Simulation summary

Compound	Space group	Theory	Remark	Result
Al0.75Ga0.25As0.25Sb0.75/AlAs0.625P0.0625Sb0.3125 on InP(001)	-	HSE06+SOC	-	CBM of AlAs0.625P0.0625Sb0.3125 relative to Al0.75Ga0.25As0.25Sb0.75 -0.232 eV; VBM of Al0.75Ga0.25As0.25Sb0.75 relative to AlAs0.625P0.0625Sb0.3125 0.513 eV; calculated band gap Eg of Al0.75Ga0.25As0.25Sb0.75 1.237 eV; calculated band gap Eg of AlAs0.625P0.0625Sb0.3125 1.518 eV
glassy (SnO2)0.63(Ga2O3)0.26(In2O3)0.11	-	r²SCAN with HSE06's shift	a learned potential made the glass	refractive index (633 nm) 2.033
Ra3GaN3	P63/m, hexagonal	r²SCAN+rVV10	-	electric field gradient Vzz at N 3.58 ×10²¹ V/m²; (Vxx − Vyy)/Vzz at the N site 0.75; absolute value of the nuclear quadrupole coupling constant of nitrogen 1.77 MHz; highest-frequency N NQR line 1.66 MHz
CsSbBr6	C2/m	r²SCAN+rVV10	-	band-gap shift per unit pressure -83.4 meV/GPa; calculated ∂Eg/∂(ln V) 1.03 eV; calculated direct-gap volume deformation potential aV 0.03 eV; bulk modulus 12.4 GPa